With optB88-vdW, we obtain for GaAl3P2As2 (Amm2, orthorhombic) (biaxially strained by -1.6% in the (010) plane) a calculated bandgap of 1.23 eV.

Calculations on AgCuPS4 (I-4, tetragonal) (biaxially strained by -3% in the (001) plane) with PBEsol yield a calculated bandgap of 0.00 eV.

With HSE06, we obtain for FrLuPo2 (R-3m) a calculated bandgap of 1.56 eV.

Calculations on CaAgF4 (I41/a, tetragonal) with HSE06 yield a calculated bandgap of 3.03 eV.

Calculations on Gd2CN2O2 (P-3m1, trigonal) (biaxially strained by +1.6% in the (0001) plane) with DSH yield a calculated bandgap of 5.73 eV.

With r2SCAN, we obtain for Ca2Pd5Au4 (Fmmm, orthorhombic) a calculated bandgap of 0.00 eV.

Calculations on C11H17NO5 (P21, monoclinic) with HSE06 yield a calculated bandgap of 5.12 eV.

With PBEsol, we obtain for Ru5Mn3 (I4/mmm, tetragonal) (remark: not the ground state) a calculated bandgap of 0.00 eV.

With PBEsol+D3, we obtain for Sr2OTe (P4/nmm, tetragonal) (at a pressure of 8 GPa) a calculated bandgap of 1.60 eV.

With HSE06+D3, we obtain for SnTiBr6 (C2/m) a calculated bandgap of 1.41 eV.

Calculations on Zn2SiTe4 (I-42m, tetragonal) with DD-RSH-CAM with spin-orbit coupling yield a calculated bandgap of 1.81 eV.

Calculations on Co2N (Pnnm, orthorhombic) (biaxially strained by +1.6% in the (001) plane) with HSE06 yield a calculated bandgap of 0.00 eV.

Calculations on Pr2Te4O11 (C2/c) with B3LYP (remark: 4f levels left out) yield a calculated bandgap of 5.13 eV.

Calculations on Hg2Zn3S4Se (Cm) with HISS yield a calculated bandgap of 2.09 eV.

With HSE06, we obtain for FrY2CuS4 (Cmcm, orthorhombic) a calculated bandgap of 1.97 eV.

With r2SCAN, we obtain for double perovskite Sr2DyNbO6 (remark: 4f levels left out) a calculated bandgap of 3.83 eV.

With SOGGA, we obtain for Gd2SbO2 (I4/mmm, tetragonal) a calculated bandgap of 0.00 eV.

Calculations on Nd2O2(CN2) (P-3m1, trigonal) with HSE06 (remark: 4f levels left out) yield a calculated bandgap of 4.97 eV.

With DD-RSH-CAM, we obtain for LiSb3O4Br2 (Amm2) (-2% biaxial strain in the (100) plane) a calculated bandgap of 2.87 eV.

Calculations on FeRh4In3 (P4/mmm, tetragonal) with r2SCAN yield a calculated bandgap of 0.00 eV.

With DD-r²SCANH with spin-orbit coupling, we obtain for ordered Ga0.5Al0.5Te (P-6m2, hexagonal) a calculated bandgap of 1.32 eV.

With HSE06, we obtain for La2ScGaO6 (P21/c, monoclinic) a calculated bandgap of 5.92 eV.

Calculations on NaCuSe (Cmme, orthorhombic) (biaxially strained by -2% in the (001) plane) with HSE06 yield a calculated bandgap of 2.92 eV.

With HSEsol, we obtain for a (1 0 0)-oriented surface of Mg2HgZn2Se5 (I-4m2, tetragonal) (8.3-Å-thick slab) a calculated bandgap of 2.21 eV.